Calculated properties

| Formula | Space group | Method | Remark | Total spin moment per formula unit [μB] |
|---|---|---|---|---|
| Cu3ScO3 | C222_1 | r2SCAN+rVV10 | - | 0.00 |
| TaV2W2Si10 | I4/mmm | r2SCAN | - | 0.00 |
| BaSrGa2Se5 | Pbca | r2SCAN | - | 0.00 |
| Ruddlesden-Popper Ba2SnO4 | I4/mmm | r2SCAN | - | 0.00 |
| ScGaAl3 | Cmmm | PBEsol | - | 0.00 |
| stannite Cu2ZnGeS4 | I-42m | B3LYP | - | 0.00 |
| NaGeO(OH)3 | R-3 | r2SCAN+rVV10 | - | 0.00 |
| RbCr3TaO9 | Pmn2_1 | PBE+U | another spin order may be lower | 6.01 |
| Na2CuSbSe4 | I-42m | HSE06 | - | 0.00 |
| BaC3F | P-3m1 | r2SCAN | - | 0.00 |
| Li4ZnTeO6 | Fdd2 | HSE06 | - | 0.00 |
| LiCaGaF6 | P-31c | PBE | - | 0.00 |
| WTeO6 | Imma | r2SCAN | - | 0.00 |
| CuSiO3·H2O | R-3 | HSE06+D3 | in its own antiferromagnetic order | 0.00 |
| Cr4Rh3Pt | Pmma | r2SCAN | - | 0.00 |
| gadolinium scandate (GdScO3) | P3m1 | r2SCAN | another spin order may be lower | 7.0 |